Computed values

rSCAN run on AgCuZnSiS4 (No. 82) finished: unit-cell volume (16 atoms) = 307.2 Å³